{"compound": "tetragonal Ba3Cd2As2F4", "space_group": "I4/mmm", "method": "derived from HSE06 and from an estimate of the branch point (r2SCAN+rVV10)", "shifted CNL position E_CNL − EV [eV]": -0.08}